1. HfPtS4 (P2/m), sheet, 2 layers: rev-vdW-DF2 (remark: doubtful: the cells may differ in a second way, such as a distortion that only some of them made, so their differences needn't come from the stated change) cleavage energy 0.2 J/m2
2. Ni$_2$Cl$_3$Br (C2/m), freestanding sheet, 1 layer thick: rev-vdW-DF2 cleavage energy 0.2 J/m2
3. α-SnO (P4/nmm), freestanding sheet, 4 layers thick: PBE+D3(BJ) cleavage energy 0.6 J/m2
4. TaSnSe$_4$ (P2/m), freestanding sheet, 2 layers thick: LDA cleavage energy 0.3 J/m2
5. BaSnF4 (P4/nmm), sheet, 1 layer: rev-vdW-DF2 cleavage energy 0.2 J/m2
6. Hf$_2$Te$_3$S$_3$ (Pm), freestanding sheet, 2 layers thick: PBE+D3(BJ) (remark: doubtful) cleavage energy 0.5 J/m2
7. Pb$_2$SnGeS$_4$ (Pm), freestanding sheet, 2 layers thick: rev-vdW-DF2 cleavage energy 0.8 J/m2
8. ordered Mg$_{0.5}$Cd$_{0.5}$Cl$_{2}$ (#12), 2D form, 1 layer: PBE+D3(BJ) cleavage energy 0.2 J/m2
9. PbSnI$_6$ (R3), freestanding sheet, 2 layers thick: PET-OMAD-S+D3(BJ) (machine-learned potential) cleavage energy 0.4 J/m2
10. 2H-GaS, freestanding sheet, 1 layer thick: PET-OMAD-S+D3(BJ) (machine-learned potential) cleavage energy 0.4 J/m2
11. bulk Janus 3R-MoSSe, freestanding sheet, 2 layers thick: rev-vdW-DF2 cleavage energy 0.5 J/m2
12. GeS$_2$ (P4$_2$/nmc), freestanding sheet, 1 layer thick: PET-OMat-S+D3(BJ) (machine-learned potential) cleavage energy 0.3 J/m2
13. Ga2TeSe (R3m), sheet, 2 layers: PET-MAD-S 1.6+D3(BJ) (machine-learned potential) cleavage energy 0.3 J/m2
14. InS (P6$_3$/mmc), freestanding sheet, 2 layers thick: LDA cleavage energy 0.2 J/m2
15. Sn$_3$S$_2$Se$_3$Te (Cm), freestanding sheet, 2 layers thick: PBE+D3(BJ) cleavage energy 0.3 J/m2
16. CdI2-type PtSe$_2$, freestanding sheet, 3 layers thick: SevenNet-0 (machine-learned potential) (remark: doubtful: it includes the strain energy of another functional's geometry) cleavage energy -0.2 J/m2